{"formula": "tetragonal ZnAu₂SiTe₄", "sg": "I4̄2m", "xc": "r2SCAN+rVV10", "Vzz at the Zn nucleus [×10²¹ V/m²]": 2.63, "asymmetry parameter η of the Zn EFG tensor": 0.00, "Zn quadrupolar coupling constant CQ (absolute value) [MHz]": 7.75, "highest pure quadrupole resonance frequency of zinc [MHz]": 2.32, "asymmetry parameter η of the Si EFG tensor": 0.00}